DFT results

Crystal	Space group	Method	Width of the hyperbolic frequency range [eV]	Absorptive part ε_2 of the interband dielectric function averaged from 800 to 2500 nm
Sc2AgIn	P4/mmm	r2SCAN	0.00	24
YMg9Zn3	C2/m	r2SCAN	0.00	63
NiPd3Te8	C2/m	r2SCAN+rVV10	0.00	52
Pd7Bi2Se2	C2/m	r2SCAN	0.00	32
CaYSi4	I-4m2	r2SCAN	0.00	29
Sc5Mg2Rh2Cu	P4/mbm	r2SCAN	0.00	36
ordered SrMg0.2Zn0.8	P4/mmm	r2SCAN	0.00	26
Zn5Ga2Al2	Imma	r2SCAN	0.00	95
Au4Zn3Ga	I4/mmm	r2SCAN	0.00	31
YGa2Sn2	Cmcm	r2SCAN	0.00	78
Ca2NiPdN	P4/mmm	r2SCAN	0.78	13
LuNi2Al3	P6/mmm	r2SCAN	0.00	39
Cu5Zn7In	Imm2	r2SCAN	0.00	91
In5Al	I4/mcm	r2SCAN	0.00	89
GaBi (gallium bismide)	P4/nmm	r2SCAN+rVV10	0.16	34
Ca7Bi3N2	Cmmm	r2SCAN+rVV10	0.19	5.0
SrScPt	P4/nmm	r2SCAN	0.00	21
V5Mo2	C2/m	r2SCAN	0.00	51
Cu2PdSn	Pmmn	r2SCAN	0.00	22
Ba2Pd3AgIn4	P-4m2	r2SCAN	0.00	35
NiAgSn2	P-3m1	r2SCAN	0.00	36
Mg2Ag8Sn	C2/m	r2SCAN	0.00	44
Mg6Al7	R-3m	r2SCAN	0.00	86
CuSn2	I4/mcm	r2SCAN	0.00	83
Ta4AlC3	P63/mmc	r2SCAN	0.03	42
Ca2Pt2Zn3	C2/m	r2SCAN	0.00	39
Ca3Pd8Pt	R-3m	r2SCAN	0.00	45
BaPt2Zn5	Immm	r2SCAN	0.00	32
La3Pt4Al2	C2/m	r2SCAN	0.00	39
ZrAgZn	C2/m	r2SCAN	0.00	35
ordered ZrSb0.25As0.5P0.25	P-6m2	r2SCAN	0.00	37
ordered AgGa1.5Al1.5	C2/m	r2SCAN	0.00	76